DFT results

r2SCAN+SOC gives p-type conduction in neodymium oxytelluride in I4/mmm a thermoelectric power at 600 K and a carrier density of 1e+18 cm⁻³ of 722 μV/K, a thermoelectric power at 600 K and a carrier density of 1e+19 cm⁻³ of 523 μV/K, a thermoelectric power at 600 K and a carrier density of 1e+20 cm⁻³ of 328 μV/K and a thermoelectric power at 600 K and a carrier density of 1e+21 cm⁻³ of 141 μV/K.